Within DFT-r2SCAN, Y2Fe2CP2 in C2/m is found to have an elastic constant C46 of 2.1 GPa.
Within DFT-r2SCAN, Rh4PtAl5 in P4/mmm is found to have a calculated band gap of 0.0 eV.
Bi3GaO6 in Cmc21 was studied in DFT-r2SCAN, where its V/N equals 15 Å³/atom.
Within DFT-r2SCAN, In2Ga4Sn3 in C2/m is found to have a CIELAB lightness of 94, an a* coordinate in CIELAB color space of 0.00, a b* of 0.00 and a chroma C* of 0.00.
Within DFT-r2SCAN, FeNi in P-6m2 is found to have a dip position in the reflection spectrum of 540 nm and a reflectance at the dip minimum of 55 %.
Within rMS-RPBEl, the β-NaN3(10-10) surface (8.4 Å thin film) is found to have a surface EA of 2.0 eV.
LaMgCuP2 in P3m1 was studied in r2SCAN + spin-orbit coupling (remark: The undoped crystal's own electrons and holes change the coefficient by 10 μV/K or more up to 10¹⁸ per cm³ at 600 K and up to 10¹⁹ at 900 K, and the second set's often at heavier doping and lower temperature too. Those values hang on the gap, and on giving electrons and holes the same relaxation time. r2SCAN usually makes a gap too narrow. HSE06 gives these bands a gap of 1.03 eV), where its intrinsic a-axis conductivity per unit relaxation time (σa/τ) at T = 600 K equals 0.011 ×10¹⁸ per Ω m s, its intrinsic a-axis conductivity per unit relaxation time (σa/τ) at T = 900 K equals 0.21 ×10¹⁸ per Ω m s, its conductivity-to-relaxation-time ratio (undoped, c direction, 600 K) equals 0.0068 ×10¹⁸ per Ω m s and its conductivity-to-relaxation-time ratio (undoped, c direction, 900 K) equals 0.12 ×10¹⁸ per Ω m s.
ZnCrTiS4 in Imma (at 300 K) was studied in DFT-r2SCAN, where its size of cubic forces relative to harmonic forces in per cent for classical thermal motion equals 19, its four-phonon share of heat-carrying phonon scattering in per cent equals 7 and its coherence contribution to lattice thermal conductivity in percent equals 2.
Cd3Zn2TeSe4 in Imm2 was studied in r2SCAN+rVV10 (remark: without LO-TO splitting), where its ω_max(Γ) equals 220 cm^-1.
Within DFT-PBEsol, YNbSe4 in C2/c is found to have a Debye temperature ΘD from the average sound velocity of 251.3 K.
Within r2SCAN+U, Na3Ni(CO3)(PO4) in P21/m is found to have a largest on-site spin moment (sphere-integrated) of 1.71 Bohr magnetons.
Within OFR2, VZrCN in P4mm is found to have a N(E) within ~0.2 eV of EF of 0.516 states/eV per atom.
K4Y3ScTe8 in R-3m was studied in r2SCAN+rVV10, where its ΔE_hull equals 6 meV/atom, its cohesive energy (E_coh) equals 4.18 eV/atom, its calculated density equals 4.51 g/cm³ and its formation energy E_f calculated with spin–orbit coupling (SOC) equals -1.607 eV/atom.
Within DFT-r2SCAN, BaMg2Ga4Al in R-3m is found to have a ρλ figure of merit along the worst transport axis of 51.8 ×10⁻¹⁶ Ω m².
Within r2SCAN+rVV10, Mn2CrSe6 in C2/m (at T = 600 K) is found to have a median vg of heat-carrying phonons along the direction of lowest κ of 1.3 km/s and a median τph (heat carriers, lowest-κ direction) of 17 ps.
Within DFT-r2SCAN, CeCoSb3 in Pbcm is found to have a shortest Co–Sb distance of 2.56 Å, a first-neighbor distance r(Sb–Sb) of 3.03 Å and a shortest Ce–Sb distance of 3.23 Å.